DFT results

When C4H12I4N2 (P-1, No. 2) (P = 9 GPa) is calculated with r2SCAN+D3(BJ), the average electron effective mass is 0.69 mₑ.
We ran r2SCAN+rVV10 on HgCs2IBr3 (P2_1/m, No. 11) and found that its average electron effective mass is 0.59 mₑ.
We ran rVV10 on beta-oxygen (remark: doubtful) and found that its average electron effective mass is 3.45 mₑ.
When Fe2K4Fr2O5 (C2/m, No. 12) is calculated with r2SCAN+U, the average electron effective mass is 0.50 mₑ.
We ran r2SCAN+rVV10 on AgTeS (P1) and found that its average electron effective mass is 0.27 mₑ.
When HfLaPO6 (P312, No. 149) (at the lattice parameters of LaHfSbO6) is calculated with DFT (r2SCAN), the average electron effective mass is 0.60 mₑ.
We ran r2SCAN+rVV10 on NiCdC2O6 (R-3, No. 148) (remark: doubtful) and found that its average electron effective mass is 6.43 mₑ.
We ran r2SCAN+U on V2FeAg2KO8 (P-3, No. 147) and found that its average electron effective mass is 5.20 mₑ.
When UO3 (Pm-3m) is calculated with DFT (r2SCAN), the average electron effective mass is 21.00 mₑ.
When Hf(HPO4)2·H2O (P21/c) is calculated with r2SCAN+rVV10, the average electron effective mass is 8.90 mₑ.
We ran PBEsol+D3(BJ) on BeCuP (F-43m) and found that its average electron effective mass is 0.43 mₑ.
When NbRbI5Cl (P1, No. 1) is calculated with mTASK (remark: doubtful), the average electron effective mass is 1.37 mₑ.